NiCuAl4 (#156), -2% (10-10) biaxial strain by r2SCAN meta-GGA -> unit-cell edge length c 12.16 Å, mass per unit volume 4.723 g/cm^3, average nearest-neighbour interatomic distance 2.512 Å, shortest Ni nearest-neighbour distance 2.424 Å, longest Ni–neighbour distance in the first coordination sphere 2.799 Å, (10-10) out-of-plane strain 1.825 %
MgGeN2 (#160), +2% (10-10) biaxial strain by r2SCAN meta-GGA -> unit-cell edge length c 16.48 Å, mass per unit volume 4.232 g/cm^3, average nearest-neighbour interatomic distance 1.879 Å, shortest Ge nearest-neighbour distance 1.766 Å, longest Ge–neighbour distance in the first coordination sphere 1.766 Å, (10-10) out-of-plane strain -1.219 %; vs observed: unstrained MgGeN2 (Pna21): density 4.41 g/cm³ (X-ray density, X-ray powder diffraction)